PuOsB4 (Cmmm) by r2SCAN → plasma energy 1.62 eV, Fermi velocity v_F (rms) 1.71 ×10⁵ m/s, ρ_0λ product 40.9 ×10⁻¹⁶ Ω m², ω_p,min 1.30 eV, maximum Drude plasma frequency 1.76 eV, best-axis ρλ 27.0 ×10⁻¹⁶ Ω m²
(10-10)-oriented hexagonal YCoC₆N₆ surface (P6₃/mmc), terminated by 2 N, with Y beneath by r2SCAN → perpendicular relaxation of the outermost nitrogen atoms away from the slab's central plane 0.26 Å
InTe2Se (P21/m) by r2SCAN+rVV10 → average on-site force constant of In 96 N/m, average on-site force constant of Te 70 N/m, average on-site force constant of Se 97 N/m
trigonal RhHgNaF₆ (P-31c) by r2SCAN → m_e* 1.40 m_e
MnPd4Sb (C2/m) by r2SCAN → magnitude of the Mn spin magnetic moment with spin-orbit coupling 4.18 μ_B
cubic IrFe₄Ti (F-43m), -1.2% uniaxial strain along [001] by PBEsol+DMFT → largest local d moment surviving at long times in the paramagnet 1.098 μ_B, maximum short-time (τ = 0) d-shell moment 2.045 μ_B, ratio of the quasiparticle effective mass to the band mass 2.491
Lu3Pd2Ga9 (Immm) by PBEsol → mean atomic volume 17.1 Å3/atom
rhombohedral InHgPSe (R3m) by PBEsol → theoretical electronic band gap 0.00 eV
tetragonal GaAgSiS₄ (I-4), nickel-on-gallium substitution, in the growth that favours it most by r2SCAN with HSE06 band edges (remark: further charges may be stable) → defect formation energy of the +3 charge state for E_F at the valence band edge 1.12 eV, defect formation energy of the +2 charge state for E_F at the valence band edge 0.97 eV, defect formation energy of the +1 charge state for E_F at the valence band edge 0.44 eV, defect formation energy of the 0 charge state for E_F at the valence band edge 0.88 eV, defect formation energy of the -1 charge state for E_F at the valence band edge 2.16 eV, defect formation energy of the -2 charge state for E_F at the valence band edge 5.18 eV
Cs3Au2Br11 (P21/c) by r2SCAN+rVV10 → E_f -0.95 eV per atom
triclinic AgCu₄Pt (P-1) by r2SCAN → plasma energy 6.15 eV, Fermi velocity v_F (rms) 7.42 ×10⁵ m/s, ρ_0λ product 10.1 ×10⁻¹⁶ Ω m², ω_p,min 5.87 eV, maximum Drude plasma frequency 6.39 eV, best-axis ρλ 9.37 ×10⁻¹⁶ Ω m²
CaSn₀.₂₅Rh₀.₇₅O₃ (Pnma), configurationally random alloy by r2SCAN → mean separation between nearest-neighbor tin and oxygen atoms 2.05 Å, mean separation between nearest-neighbor rhodium and oxygen atoms 2.01 Å
tetragonal ordered Mg₀.₅Zn₀.₅Te (P-4m2), hole carriers by HSE06 + spin-orbit coupling → thermopower at 900 K for a doping level of 1e+18 cm⁻³ 652 μV/K, thermopower at 900 K for a doping level of 1e+19 cm⁻³ 455 μV/K, thermopower at 900 K for a doping level of 1e+20 cm⁻³ 262 μV/K, thermopower at 900 K for a doping level of 1e+21 cm⁻³ 106 μV/K
tetragonal TaO₂(100)/tetragonal TiSb₂(110) stack by r2SCAN+rVV10 → work of interfacial separation 2.31 J m⁻², shortest interatomic distance across the interface 2.12 Å
monoclinic Au₆Fr₂SeS₃ (Cm) by r2SCAN → E_f -0.55 eV per atom
CoMnN2 (I-42d), (110) surface by r2SCAN → surface energy γ 1.58 J m⁻²
monoclinic AuRb₆H₂Cl₃ (C2/m) by r2SCAN+rVV10 → theoretical E_g (direct) 3.22 eV, theoretical E_g (with SOC) 3.08 eV
cubic Zr₃BaO₄F₆ (Fm-3m) by r2SCAN → maximum phonon frequency 691 cm^-1, phonon band centre 320 cm^-1, T_D derived from the average phonon frequency 614 K, width of the largest phonon bandgap 29 cm^-1, ZPVE 59.5 meV per atom, c_V(298 K) 0.478 J/g·K
tetragonal FeAgTlBr₄ (I-4) by r2SCAN+U+rVV10 → N_v at room temperature 6.6e+19 per cm³, E(VB) − E(VB−1) in the spin channel of the valence-band maximum 0.20 eV, energy separation between the spin-up and spin-down valence-band maxima 0.06 eV
trigonal Ru₂PtBa₆O₁₂Cl₂ (P-3m1) by HSE06 → ε_inf 3.71, refractive index 1.93, optical birefringence 0.029, reflectivity below the band gap 0.100, electronic contribution to the polarizability 50.4 Å³ per formula unit
BrF3 (Cmc21) by r2SCAN+rVV10 → theoretical E_g (direct) 2.97 eV
hexagonal TaB₂(10-11)/cubic ScNiBi(110) stack by r2SCAN+rVV10 → shortest interatomic distance across the interface 2.06 Å, dipole-induced potential shift at the interface 0.71 eV
fluorite-type PrH₂(111)/cubic YN(100) stack by r2SCAN+rVV10 → shortest interatomic distance across the interface 2.29 Å, dipole-induced potential shift at the interface 0.19 eV
Sc2Pt3Cu4 (C2/m) by r2SCAN → CIE 1976 lightness 74, a* 0.00, CIELAB yellow-blue coordinate b* -5, C* 5
orthorhombic Cu₂Rb₂SSe (Amm2), on the lattice of Cs2Cu2SSe by r2SCAN → lowest Γ-point phonon frequency excluding acoustic modes (imaginary reported as negative) 31.28 cm^-1, mean high-frequency relative permittivity 3.725, static refractive index n(0) averaged over directions 1.930
monoclinic In₃NiMg (P2₁/m) by r2SCAN → 46 component of the elastic stiffness tensor in Voigt notation -3.6 GPa
tetragonal PdCu₂SiS₄ (I-42m) by r2SCAN → DOS-weighted average of E − E_F over occupied S 3p states -4.31 eV
orthorhombic Pt₁₀YSr (Pmmm) by r2SCAN → Sr-4d N(E_F) per eV per Sr atom 0.13, Y-4d N(E_F) per eV per Y atom 0.20, Pt-5d N(E_F) per eV per Pt atom 0.65
trigonal AuGeAs (P3m1) by SOGGA → density of states within about 0.2 eV of the Fermi energy 0.384 states/eV per atom, mean Fermi velocity ⟨v_F⟩ 10.78 10⁵ m/s
orthorhombic CdLi₂GeF₈ (Cmmm) by r2SCAN → E_f -2.78 eV per atom
Zr3Si5C8 (P3m1) by LDA → m_e* 0.82 m_e
monoclinic SrGe₅Br₁₂ (C2/m) by r2SCAN+rVV10 → in-plane electron mass 0.33 m_e, electron density-of-states effective mass 0.99 m_e, effective density of states in the conduction band at room temperature 2.5e+19 per cm³, energy offset of the second conduction band from the first 0.86 eV, hole eff. mass 2.9 m_e, in-plane hole effective mass 2.9 m_e